According to PBEsol, Ni2InSb [Pmn21, #31] has a unit cell volume of 128.3 Å³ and a number of formula units Z of 2. According to AM05, ScHf2Cu3 [P4/mmm, #123] has a unit cell volume (6 atoms) of 98.41 Å³ and a volume per atom of 16.40 Å³. According to r2SCAN+rVV10, CuCrAs2S6 [P-31c, #163] has a unit cell volume of 399.2 Å³, a number of formula units Z of 2 and a volume per atom of 19.96 Å³. According to HSE06, LaYPdZn [F-43m, #216] has a unit cell volume of 387.4 Å³, a number of formula units Z of 4 and a volume per atom of 24.21 Å³. At the r²SCAN level, Ba2ZrTiO6 [Fm-3m, #225] shows a unit cell volume of 549.5 Å³ and a number of atoms in the cell of 40. According to PBEsol, MgHg3SeTe3 [Amm2, #38] has a unit cell volume (16 atoms) of 523.6 Å³. At the PET-MAD-S 1.6 (machine-learned potential) level, Ge5HfN8 [Pm] shows a unit cell volume (14 atoms) of 182.9 Å³. At the r²SCAN level, Ba5Si2N6 [C2/c, #15] shows a unit cell volume of 1001 Å³ and a number of formula units Z of 4. According to r2SCAN+U, Cs3Fe2F9 [P63/mmc, #194] has a unit cell volume of 553.6 Å³ and a number of formula units Z of 2. At the PBEsol level, ScHfAu4 [C2/m, #12] shows a unit cell volume (Z = 2) of 214.6 Å³ and a volume per atom of 17.88 Å³. According to r2SCAN+rVV10, GeSeS3 [C2] has a unit cell volume (Z = 32) of 4034 Å³. At the PET-OMat-S (machine-learned potential) level, K3P [P63/mmc, #194] shows a unit cell volume of 290.1 Å³ and a number of atoms in the cell of 8. At the PET-MAD-S 1.6 (machine-learned potential) level, MgCdHg2Se4 [Pm] shows a unit cell volume of 229.3 Å³ and a number of atoms in the cell of 8. According to r²SCAN, MgCdZn2Se4 [Pmm2, #25] has a unit cell volume of 200.2 Å³ and a number of formula units Z of 1. At the PET-OMat-S (machine-learned potential) level, Ca4Mg [I4/m] shows a unit cell volume of 380.4 Å³ and a number of atoms in the cell of 10. At the PET-OMat-S (machine-learned potential) level, Pb2MgSSe2 [Imm2] shows a unit cell volume of 312.0 Å³ and a number of formula units Z of 2. At the revPBE+D3(BJ) level, zinc-blende MgTe shows a unit cell volume of 258.3 Å³ and a number of formula units Z of 4. At the PET-OMat-S (machine-learned potential) level, TaNb2W3 [P1, #1] shows a unit cell volume (Z = 2) of 205.5 Å³. According to PBEsol, Zn2SSe [P-4m2, #115] has a unit cell volume of 83.11 Å³ and a number of atoms in the cell of 4. At the SevenNet-l3i5 (machine-learned potential) level, NaTbO2 [I41/amd, #141] shows a unit cell volume (16 atoms) of 226.5 Å³ and a volume per atom of 14.16 Å³. At the MACE-MPA-0 (machine-learned potential) level, BeSnGe2P4 [I-4, #82] shows a unit cell volume (Z = 2) of 332.6 Å³. According to r2SCAN+SOC, RuPt2 [Cmcm] has a unit cell volume of 176.8 Å³, a number of atoms in the cell of 12 and a volume per atom of 14.73 Å³. According to HSE06, Sc2PdAu3 [P4mm, #99] has a unit cell volume (Z = 1) of 108.0 Å³. According to PET-MAD-S 1.6 (machine-learned potential), In4ScAlAs5N [P3m1, #156] has a unit cell volume of 300.8 Å³ and a number of formula units Z of 1. According to PBE, Sn3SiSe8 [Immm, #71] has a unit cell volume (24 atoms) of 653.6 Å³ and a volume per atom of 27.24 Å³. According to HISS, Ta2RuAl3 [R-3m, #166] has a unit cell volume (hexagonal axes) of 271.4 Å³, a number of atoms in the cell of 18 and a volume per atom of 15.08 Å³. At the PET-OMat-S (machine-learned potential) level, In3Al2N3Sb2 [R3m] shows a unit cell volume (hexagonal axes, Z = 3) of 597.5 Å³ and a volume per atom of 19.92 Å³. At the r2SCAN+rVV10 level, KCu4Sn2 [R-3m, #166] shows a unit cell volume (hexagonal axes) of 429.4 Å³ and a number of formula units Z of 3. At the optPBE-vdW level, NbReSTe3 [P3m1, #156] shows a unit cell volume of 150.4 Å³, a number of formula units Z of 1 and a volume per atom of 25.07 Å³. At the r2SCAN+rVV10 level, Mo2SiS6 [Aem2] shows a unit cell volume (36 atoms) of 820.1 Å³. At the r2SCAN+U level, LiCuFeF6 [P42nm] shows a unit cell volume (18 atoms) of 199.1 Å³. According to BEEF-vdW, ScPd2Au [P4/mmm, #123] has a unit cell volume of 67.94 Å³, a number of formula units Z of 1 and a volume per atom of 16.99 Å³.